{"compound": "BaGaSi (barium gallium silicide)", "space_group": "P6̄m2, #187", "method": "GAM", "volume of the conventional unit cell (Z = 1) [Å³]": 83.29}
{"compound": "Cd₅Se₄Te", "space_group": "R3m, #160", "method": "DFT (LDA)", "volume of the conventional unit cell (hexagonal axes) [Å³]": 860.8, "number of formula units Z": 3}
{"compound": "LiCuF4", "space_group": "I4/mcm", "method": "r2SCAN+U", "volume of the conventional unit cell [Å³]": 250.1, "number of formula units Z": 4}
{"compound": "Al₃GaPSb₃", "space_group": "R3m, #160", "method": "OFR2", "volume of the conventional unit cell (hexagonal axes) [Å³]": 643.8, "number of formula units Z": 3}
{"compound": "Heusler LuCu2In", "space_group": "Fm-3m", "method": "DFT-PBEsol", "volume of the conventional unit cell (Z = 4) [Å³]": 267.9}
{"compound": "intermetallic Hf₃Zr₃Sn₂", "space_group": "Pmmm, #47", "method": "DFT-r2SCAN", "volume of the conventional unit cell [Å³]": 175.4, "number of formula units Z": 1, "volume per atom [Å³]": 21.92}
{"compound": "CsRb₂HgH₅ (cesium rubidium mercury hydride)", "space_group": "I4/mcm, #140", "method": "DFT-r2SCAN", "volume of the conventional unit cell (36 atoms) [Å³]": 805.0}
{"compound": "Ti3InN", "space_group": "Pm-3m", "method": "DFT-PBEsol", "volume of the conventional unit cell (5 atoms) [Å³]": 71.45, "volume per atom [Å³]": 14.29}